crystal	symmetry	method	remark	result
Cd$_{2}$S$_{2}$SeZn	Imm2	Stillinger-Weber (force field)	-	volume of the conventional unit cell (12 atoms) 289.4 Å³; volume per atom 24.12 Å³
TaW2Mo5	I4/mmm	PBEsol	-	volume of the conventional unit cell 250.4 Å³; number of atoms in the cell 16; volume per atom 15.65 Å³
lithium copper vanadium oxide LiCu$_{2}$VO$_{4}$	Pmn2$_{1}$	HSE06	-	volume of the conventional unit cell 182.9 Å³; number of formula units Z 2
As$_{3}$Ga$_{2}$In$_{4}$N$_{3}$	Pmm2	PBEsol	-	volume of the conventional unit cell 233.6 Å³; number of atoms in the cell 12
NbW3SSe7	Cm	rev-vdW-DF2	-	volume of the conventional unit cell (Z = 2) 494.3 Å³
Ta$_{5}$V$_{4}$Co intermetallic	P4/mmm	PET-OMat-S (machine-learned potential)	-	volume of the conventional unit cell 155.5 Å³; number of formula units Z 1
Bi$_{7}$NbS$_{48}$Sb$_{24}$	Cm	r2SCAN+rVV10	-	volume of the conventional unit cell 3946 Å³; number of formula units Z 2
indium monosulfide (InS)	Pnnm	vdW-DF2	-	volume of the conventional unit cell (Z = 4) 225.4 Å³; volume per atom 28.17 Å³
Nb3Al3C5	P63/mmc	PBEsol	-	volume of the conventional unit cell (Z = 2) 243.4 Å³
MgAgSb	F-43m	LDA	-	volume of the conventional unit cell 261.0 Å³; number of atoms in the cell 12
potassium sodium copper telluride KNa$_{2}$Cu$_{3}$Te$_{3}$	P-6m2	r2SCAN+rVV10	-	volume of the conventional unit cell (Z = 1) 223.2 Å³
SiGe	P21/m	PBEsol	-	volume of the conventional unit cell 170.4 Å³; number of formula units Z 4; volume per atom 21.30 Å³
lead tin zirconium oxide Pb$_{2}$SnZrO$_{6}$	Fm-3m	r2SCAN	-	volume of the conventional unit cell (Z = 4) 557.7 Å³; volume per atom 13.94 Å³
PtFe	Pm-3m	PBE	not the ground state	volume of the conventional unit cell 28.72 Å³; number of formula units Z 1; volume per atom 14.36 Å³
Ba2IrBiO6	P-1	r2SCAN	doubtful	volume of the conventional unit cell (Z = 1) 152.8 Å³
KBiTe2	R-3m	LDA	-	volume of the conventional unit cell (hexagonal axes) 417.7 Å³; number of formula units Z 3
cesium erbium vanadium oxide Cs$_{3}$ErV$_{2}$O$_{8}$	P-3m1	PBEsol	-	volume of the conventional unit cell (14 atoms) 259.9 Å³
NiCu	P-6m2	r2SCAN	-	volume of the conventional unit cell 21.80 Å³; number of atoms in the cell 2
barium zirconium nitride BaZrN$_{2}$	R-3m	PBEsol	-	volume of the conventional unit cell (hexagonal axes) 185.8 Å³; number of atoms in the cell 12; volume per atom 15.48 Å³
gallium aluminum arsenide Ga$_{2}$AlAs$_{3}$	Imm2	PBE	-	volume of the conventional unit cell 283.7 Å³; number of formula units Z 2
Ti3CoSi8	Pm-3m	SevenNet-l3i5 (machine-learned potential)	-	volume of the conventional unit cell (12 atoms) 197.3 Å³
PtNi6	R-3m	PBEsol	-	volume of the conventional unit cell (hexagonal axes) 237.7 Å³; number of formula units Z 3
cadmium germanium phosphide (CdGeP$_{2}$)	P-4m2	r2SCAN	-	volume of the conventional unit cell (Z = 1) 90.01 Å³
barium mercury cadmium oxide Ba$_{2}$HgCdO$_{4}$	P4/mmm	r2SCAN	-	volume of the conventional unit cell 165.7 Å³; number of atoms in the cell 8; volume per atom 20.71 Å³